Calculated properties

According to SevenNet-l3i5 (machine-learned potential), Fe3InC (Pm-3m) has a conventional cell volume of 57.68 Å³ and a number of atoms in the cell of 5.
At the r2SCAN+rVV10 level, AuTeBr7 (P-1) shows a volume of the conventional unit cell of 590.6 Å³ and a number of formula units Z of 2.
According to DFT (r2SCAN), LaYSeS (R3m) has a unit cell volume (hexagonal axes, Z = 3) of 296.4 Å³.
According to DFT-PBEsol, In4GaPAs4 (I4mm) has a conventional cell volume of 436.7 Å³ and a number of formula units Z of 2.
According to r2SCAN+rVV10, Na3SrEu2Sb3 (Amm2) has a unit cell volume (Z = 2) of 549.5 Å³.
At the DFT (r2SCAN) level, Rb2Ba(CO3)2 (R-3m) shows a unit cell volume (hexagonal axes, 33 atoms) of 568.9 Å³ and a volume per atom of 17.24 Å³.
At the DFT (r2SCAN) level, ScVCoB6 (Pbam) shows a unit cell volume of 297.0 Å³, a number of atoms in the cell of 36 and a volume per atom of 8.250 Å³.
At the rVV10 level, 1T-vanadium disulfide (P-3m1) shows a cell volume V of 53.04 Å³, a number of formula units Z of 1 and a volume per atom of 17.68 Å³.
At the DFT-PBEsol level, ScCu5 (F-43m) shows a volume of the unit cell of 311.5 Å³ and a number of formula units Z of 4.
At the DFT-PBEsol level, C40 vanadium disilicide (P6422) shows a unit-cell volume (9 atoms) of 112.1 Å³.
At the DFT (r2SCAN) level, Pb3HgSe4 (R-3m) shows a unit cell volume (hexagonal axes) of 669.5 Å³ and a number of atoms in the cell of 24.
According to PET-OMat-S (machine-learned potential), Co5InAl4 (P4/mmm) has a unit cell volume of 123.3 Å³, a number of formula units Z of 1 and a volume per atom of 12.33 Å³.